r2SCAN run on Ca2MgIr3 (space group No. 194) finished: volume = 18.5 Å³ per atom
r2SCAN+rVV10 run on tetragonal Mo5Si3(100) on an orthorhombic AgCd2GaS4(100) substrate finished: shortest distance across = 2.41 Å, interface dipole = -0.33 eV